DFT results

r2SCAN+rVV10 predicts that BaRhBiSb in P4/nmm has an ε_1 at 633 nm of -4.2 and an Im(ε) at 633 nm of 8.6.